Calculated properties

According to PBEsol, orthorhombic PdAuCuZn in No. 47 has a lowest optical phonon at the zone centre (negative if imaginary) of 107.0 cm⁻¹, an electron-phonon coupling constant λ of 0.143 and an electrons' mean free path at 300 K of 31.64 nm.

According to r2SCAN+D3(BJ)-ATM, monoclinic RbSiH<sub>2</sub> in No. 5 ((100) biaxial strain, ε = +2%) has a lowest optical phonon at the zone centre (negative if imaginary) of 57.11 cm⁻¹, a mean electronic relative permittivity of 3.198 and a long-wavelength refractive index (mean over directions) of 1.788.

At the MACE-MPA-0 (machine-learned potential) level, monoclinic K<sub>2</sub>Li<sub>2</sub>PtO<sub>4</sub> in No. 12 shows a lowest optical phonon at the zone centre (negative if imaginary) of 70.16 cm⁻¹.

At the HSE06 level, cubic PtAg<sub>3</sub> in No. 221 (uniaxially strained by +2% along [111]) (remark: doubtful: differences from other cells or methods may come from unequal k-meshes, smearings or other settings) shows a lowest optical phonon at the zone centre (negative if imaginary) of 105.6 cm⁻¹.

At the PBEsol level, tetragonal Co<sub>2</sub>HfSi<sub>2</sub> in No. 139 ((100) biaxial strain, ε = +0.75%) shows a lowest optical phonon at the zone centre (negative if imaginary) of 140.4 cm⁻¹.

At the PET-OMAD-S (machine-learned potential) level, TlInS in Cmcm (-2.4% biaxial strain in the (001) plane, other dimensions held) shows a lowest optical phonon at the zone centre (negative if imaginary) of 16.58 cm⁻¹.

At the PBEsol level, monoclinic PtB<sub>2</sub>O<sub>4</sub> in No. 15 shows a lowest optical phonon at the zone centre (negative if imaginary) of 102.2 cm⁻¹.

At the r2SCAN+D3(BJ)-ATM level, TiSnO4 in I-4m2 shows a lowest optical phonon at the zone centre (negative if imaginary) of 106.6 cm⁻¹, a mean electronic relative permittivity of 4.823, a long-wavelength refractive index (mean over directions) of 2.196 and a birefringence (extraordinary less ordinary index) of -0.062.

According to HSE06, TiSi in P4/mmm has a lowest optical phonon at the zone centre (negative if imaginary) of 217.6 cm⁻¹.

At the r2SCAN level, tetragonal V<sub>3</sub>Mn in No. 123 shows a lowest optical phonon at the zone centre (negative if imaginary) of 190.6 cm⁻¹.

According to r2SCAN, orthorhombic Co<sub>2</sub>RhNi<sub>3</sub>Zn<sub>6</sub> in No. 71 has a lowest optical phonon at the zone centre (negative if imaginary) of 71.22 cm⁻¹.

According to r2SCAN+D3(BJ), trigonal Li<sub>2</sub>RhO<sub>2</sub>F in No. 164 has a lowest optical phonon at the zone centre (negative if imaginary) of 127.4 cm⁻¹, a mean electronic relative permittivity of 4.667, a long-wavelength refractive index (mean over directions) of 2.160 and a birefringence (extraordinary less ordinary index) of -0.644.

At the r2SCAN level, tetragonal LiAu<sub>2</sub>SbS<sub>4</sub> in No. 82 shows a lowest optical phonon at the zone centre (negative if imaginary) of -36.53 cm⁻¹.

According to PBEsol, tetragonal CaHfCu<sub>2</sub> in No. 123 has a lowest optical phonon at the zone centre (negative if imaginary) of 102.5 cm⁻¹, a resistivity from phonons at 300 K (in the basal plane) of 22.30 μΩ cm, a resistivity from phonons at 300 K (along c) of 76.35 μΩ cm, an electron-phonon coupling constant λ of 0.377 and an electrons' mean free path at 300 K of 4.914 nm.

At the LDA level, tetragonal In<sub>4</sub>GaSb<sub>5</sub> in No. 82 shows a lowest optical phonon at the zone centre (negative if imaginary) of 51.74 cm⁻¹.

At the GFN1-xTB (tight binding) level, CV2 in P-3m1 shows a lowest optical phonon at the zone centre (negative if imaginary) of 148.4 cm⁻¹.

According to r2SCAN, orthorhombic Ba<sub>2</sub>Hg<sub>3</sub>Ga in No. 25 (lattice fixed to that of Ba<sub>2</sub>Ag<sub>3</sub>Ga) has a lowest optical phonon at the zone centre (negative if imaginary) of 44.47 cm⁻¹.

According to PBEsol, LiBaSrO6At in F-43m has a lowest optical phonon at the zone centre (negative if imaginary) of -99.34 cm⁻¹ and a birefringence (extraordinary less ordinary index) of 0.000.

According to GFN1-xTB (tight binding), orthorhombic SnGe<sub>4</sub>Si in No. 44 (pressure: 4.5 GPa) has a lowest optical phonon at the zone centre (negative if imaginary) of 13.73 cm⁻¹.

At the PBEsol level, orthorhombic Bi<sub>2</sub>Te<sub>5</sub> in No. 43 shows a lowest optical phonon at the zone centre (negative if imaginary) of 18.27 cm⁻¹.

At the PET-OMAD-S (machine-learned potential) level, hexagonal RbScO<sub>2</sub> in No. 194 (pressure: 1.5 GPa) shows a lowest optical phonon at the zone centre (negative if imaginary) of 70.33 cm⁻¹.

At the r2SCAN+rVV10 level, PdSeO3 in P21/m (-0.8% biaxial strain in the (001) plane) shows a lowest optical phonon at the zone centre (negative if imaginary) of 100.0 cm⁻¹.

At the PET-MAD-S 1.6 (machine-learned potential) level, tetragonal LaPdGa<sub>2</sub>Al<sub>4</sub> in No. 123 shows a lowest optical phonon at the zone centre (negative if imaginary) of 74.89 cm⁻¹.

At the LDA level, H4GeNCl3 in R3 (at 0.5 GPa) shows a lowest optical phonon at the zone centre (negative if imaginary) of 61.63 cm⁻¹.